With HSE06+SOC, we obtain for CdS0.6875Se0.3125/Hg0.375Zn0.625Te on GaSb(110) a CBO (Hg$_{0.375}$Zn$_{0.625}$Te − CdS$_{0.6875}$Se$_{0.3125}$) of 0.661 eV, a VBO (CdS$_{0.6875}$Se$_{0.3125}$ − Hg$_{0.375}$Zn$_{0.625}$Te) of -1.26 eV, a calculated E$_{g}$(CdS$_{0.6875}$Se$_{0.3125}$) of 1.58 eV and a calculated E$_{g}$(Hg$_{0.375}$Zn$_{0.625}$Te) of 0.985 eV.
With DFT-LDA, we obtain for tetragonal Al$_{3}$P$_{2}$Sb [I$\bar{4}$m2] (+2% biaxial strain in the (001) plane) a mean atomic volume of 23.0 Å^3/atom.
With r²SCAN+U, we obtain for orthorhombic CoNb$_{2}$O$_{6}$ [Pbcn] (at 600 K) a wavenumber below which modes carry 50% of the heat in a polycrystal with 100 nm grains of 81 cm-1 and a wavenumber below which modes carry 90% of the heat in a polycrystal with 100 nm grains of 261 cm-1.
Calculations on tetragonal K$_{2}$RuClBr$_{5}$ [I4mm] with r2SCAN meta-GGA (remark: doubtful: it relaxed to a cell whose proportions differ from the given one's by over 8%) yield a lowest zone-centre optic mode frequency (negative when imaginary) of -30.82 cm-1.